First-principles data

Formula	Space group	Functional	Remark	Result
PtSc<sub>4</sub>Si<sub>4</sub>	C2/m, no. 12	r2SCAN	-	unit-cell volume 636.8 Å³; number of atoms in the cell 36
Bi<sub>2</sub>BaLi<sub>4</sub>	R-3m, no. 166	HSEsol	-	unit-cell volume (hexagonal axes) 530.2 Å³; number of atoms in the cell 21
nickel gallate (NiGa<sub>2</sub>O<sub>4</sub>)	P-3m1, no. 164	rVV10	-	unit-cell volume (7 atoms) 80.14 Å³
Re<sub>3</sub>CrN<sub>2</sub>	Amm2, no. 38	r2SCAN	-	unit-cell volume 137.0 Å³; number of atoms in the cell 12
CdZnSe<sub>2</sub>	R3m, no. 160	LDA	-	unit-cell volume (hexagonal axes) 299.8 Å³; number of formula units Z 3
fergusonite lanthanum niobate	C2/c, no. 15	HSE06+D3	-	unit-cell volume 322.3 Å³; number of formula units Z 4
GeSi<sub>3</sub>	Pmn2<sub>1</sub>, no. 31	GFN1-xTB (tight binding)	-	unit-cell volume 180.9 Å³; number of atoms in the cell 8
tantalum phosphide (TaP)	P-6m2, no. 187	PET-MAD-S 1.6 (machine-learned potential)	-	unit-cell volume 31.41 Å³; number of atoms in the cell 2
Zn<sub>5</sub>AuBa<sub>2</sub>	Cmcm, no. 63	r2SCAN	-	unit-cell volume 754.9 Å³; number of atoms in the cell 32; volume per atom 23.59 Å³
HfZr2Se6	P-31m	r2SCAN+rVV10	-	unit-cell volume 229.4 Å³; number of formula units Z 1; volume per atom 25.48 Å³
lead metaniobate (PbNb<sub>2</sub>O<sub>6</sub>)	C2/c, no. 15	r2SCAN	-	unit-cell volume 475.9 Å³; number of formula units Z 4; volume per atom 13.22 Å³
C<sub>11</sub>H<sub>17</sub>NO	C2, no. 5	r2SCAN+rVV10	-	unit-cell volume (Z = 4) 987.6 Å³
NiCoO<sub>2</sub>	P2/m, no. 10	PBE	-	unit-cell volume (4 atoms) 37.34 Å³
NaCdSn	Imm2	r2SCAN	-	unit-cell volume 312.1 Å³; number of atoms in the cell 12
KCsGeCl<sub>6</sub>	F-43m, no. 216	r2SCAN+D3(BJ)-ATM	-	unit-cell volume (Z = 4) 995.6 Å³; volume per atom 27.66 Å³
KNa2NiO2	I4/mmm	PET-OMat-S (machine-learned potential)	-	unit-cell volume (12 atoms) 203.9 Å³; volume per atom 16.99 Å³
Zn<sub>2</sub>AgTe<sub>3</sub>	Cc, no. 9	r2SCAN+rVV10	-	unit-cell volume (24 atoms) 690.7 Å³; volume per atom 28.78 Å³
LaNa<sub>2</sub>I<sub>5</sub>	C2/m, no. 12	r2SCAN	-	unit-cell volume 1390 Å³; number of atoms in the cell 32
KCsH<sub>4</sub>N<sub>2</sub>	Pm, no. 6	r2SCAN	-	unit-cell volume (8 atoms) 130.7 Å³; volume per atom 16.34 Å³
AlGaP<sub>2</sub>	P-4m2, no. 115	GFN1-xTB (tight binding)	-	unit-cell volume 87.62 Å³; number of formula units Z 1; volume per atom 21.91 Å³
orthorhombic lanthanum tantalate	-	SevenNet-l3i5 (machine-learned potential)	-	unit-cell volume (Z = 4) 337.2 Å³
rutile TaO2	P42/mnm	LAK	-	unit-cell volume 72.13 Å³; number of atoms in the cell 6
PbHgF<sub>6</sub>	R-3, no. 148	r2SCAN+rVV10	-	unit-cell volume (hexagonal axes) 366.3 Å³; number of atoms in the cell 24
AgBaSbSe<sub>3</sub>	P2<sub>1</sub>/m, no. 11	r2SCAN	-	unit-cell volume (12 atoms) 340.8 Å³; volume per atom 28.40 Å³
Na2Zn2Al7P9	R3m	r2SCAN+rVV10	-	unit-cell volume (hexagonal axes, 60 atoms) 1196 Å³
Bi<sub>3</sub>Hg<sub>4</sub>K	P4/mmm, no. 123	r2SCAN	-	unit-cell volume 259.9 Å³; number of atoms in the cell 8
MoSi<sub>5</sub>Ge<sub>6</sub>	P3m1, no. 156	PBEsol	-	unit-cell volume (Z = 1) 256.2 Å³
Ca<sub>3</sub>BaS<sub>4</sub>	Pm-3m, no. 221	PET-OMAD-S (machine-learned potential)	-	unit-cell volume 202.5 Å³; number of atoms in the cell 8; volume per atom 25.32 Å³
Ba3Fe3O6(AsO4)	P213	r2SCAN+U	-	unit-cell volume (Z = 4) 1253 Å³
CuAt	F-43m, no. 216	PBEsol	-	unit-cell volume 233.4 Å³; number of formula units Z 4; volume per atom 29.17 Å³
In<sub>2</sub>FeMn	P4/mmm, no. 123	HISS	doubtful: it relaxed to a cell whose proportions differ from the given one's by over 8%	unit-cell volume 75.24 Å³; number of atoms in the cell 4
Al<sub>2</sub>Ga<sub>5</sub>SbAs<sub>6</sub>	R3m, no. 160	HISS+SOC	-	unit-cell volume (hexagonal axes) 977.7 Å³; number of atoms in the cell 42